Simulation summary

zinc-blende indium phosphide (F-43m), Si_In–V_P by HSE -> magnetic moment (q = +3) 1 Bohr magnetons, magnetic moment (q = +2) 0 Bohr magnetons, magnetic moment (q = +1) 1 Bohr magnetons, magnetic moment (q = 0) 0 Bohr magnetons
GeSi2O6 (C2/c) by r2SCAN, of the electrons alone, at long wavelengths -> refractive index anisotropy (Δn) 0.023, refractive index 1.595
CuAu7Al2 (I4/mmm) by r²SCAN -> second-order elastic constant C11 158 GPa, second-order elastic constant C12 103 GPa, second-order elastic constant C13 126 GPa, second-order elastic constant C33 136 GPa, second-order elastic constant C44 43.2 GPa, second-order elastic constant C66 8.8 GPa
SrMg2Si2 (I4/mmm), (114) facet by r²SCAN -> surface energy σ 0.82 J/m²
K2CdHfSe4 (P2/m) by r2SCAN+rVV10 -> electron effective mass along the b axis 0.22 m0, effective electron mass m*_e (∥ [101]) 1.2 m0
Li2ScGaTe4 (I-4) by PET-OMat-S (machine-learned potential) -> lowest zone-centre optic mode frequency (negative when imaginary) 42.41 1/cm
BaUZrO6 (P-31c) by r²SCAN -> V_zz at the Ba nucleus -2.60 ×10²¹ V/m², η of the EFG at Ba 0.00, Ba quadrupolar coupling magnitude 14.8 MHz, highest Ba NQR frequency 7.40 MHz, V_zz at the U nucleus 32.2 ×10²¹ V/m², η of the EFG at U 0.00
γ-tungsten trioxide, on the r2SCAN structure by DD-RSH-CAM with spin-orbit coupling -> computed E_g 3.69 eV [experiment: band gap 2.76 eV]
TiVIn2 (P4/mmm) by r²SCAN -> shortest V–In bond length 2.96 Å, nearest-neighbour spacing d(Ti–Ti) 2.98 Å
Au(O2)F (C2221) by r2SCAN+rVV10 -> second-order elastic constant C11 167 GPa, second-order elastic constant C12 29.5 GPa, second-order elastic constant C13 41.5 GPa, second-order elastic constant C22 39.2 GPa, second-order elastic constant C23 36.5 GPa, second-order elastic constant C33 47.0 GPa
ZrSn2Se6 (R-3), on the lattice of TiSn2Se6 by HSE06+D3(BJ) -> lowest zone-centre optic mode frequency (negative when imaginary) 25.95 1/cm
magnesium hexafluorostannate (P312) by r²SCAN -> electron mass m* in the basal (ab) plane 0.65 m0, electron m* (∥ c) 0.62 m0